DFT results

1. SrMg7Al5 (space group #44): r2SCAN Vzz(Sr) -1.49 ×10²¹ V/m², EFG asymmetry parameter η at the Sr site 0.03, magnitude of the Sr quadrupole coupling constant 11.0 MHz, highest Sr NQR frequency 1.83 MHz
2. Ca3Pd7C2 (space group #166): PBEsol+DMFT at 600 K with a fixed double counting, paramagnetic DMFT spectral gap in the paramagnetic state 0.0 eV, DFT+DMFT mass enhancement factor 1.02, γ per formula unit (DMFT) 6.4 mJ/(mol K²), maximum instantaneous local moment along a single axis (DMFT) 0.74 μB, largest dynamically screened local magnetic moment along a single axis in the paramagnetic phase (DMFT) 0.00 μB
3. Zr3Au4Ga2 (space group #12): r2SCAN occupation n_4p per Ga atom 2.6, centre of gravity of the occupied Ga 4p states with respect to the Fermi energy -3.37 eV
4. Zn2Sn2SbP3 (space group P2221): r2SCAN (remark: without LO-TO splitting) highest Γ-point phonon frequency 328 cm-1
5. SrPbHf2O6 (space group #44): r2SCAN distance to the convex hull 14 meV atom⁻¹, cohesive energy per atom 6.64 eV/atom, mass density 8.99 g cm⁻³, spin-orbit-corrected formation energy per atom -3.166 eV/atom
6. CaRuO4 (space group #88), +0.5% biaxial strain in the (001) plane: optB88-vdW maximum spin magnetic moment on a single atom 0.963 μB
7. RuB (space group P-6m2), at 4.5 GPa: PBEsol+DMFT highest long-lived on-site d-electron moment in the paramagnetic (PM) phase 0.046 μB, maximum short-time (τ = 0) d-shell moment 1.505 μB, quasiparticle mass enhancement 1/Z 1.123
8. HgGa2Se2 (space group #166): r2SCAN+rVV10 Bader volume averaged over Hg sites 37.3 Å3, Bader volume averaged over Ga sites 17.1 Å3, Bader volume averaged over Se sites 30.2 Å3